First-principles data

- barium platinum germanide (BaPtGe) [Pnma]: r²SCAN −Re(ε)/Im(ε) at a wavelength of 633 nm 0.12, solar absorptance α_s (opaque) 52 %, VLT (10 nm film) 41 %, width of the photon-energy range with hyperbolic dispersion 0.00 eV, interband ε_2 averaged over 800–2500 nm 27
- potassium silver palladium chloride (K3Ag2PdCl9) [P-3m1]: r²SCAN+rVV10 −Re(ε)/Im(ε) at a wavelength of 633 nm 0.54, solar absorptance α_s (opaque) 59 %, VLT (10 nm film) 78 %, width of the photon-energy range with hyperbolic dispersion 0.00 eV, interband ε_2 averaged over 800–2500 nm 16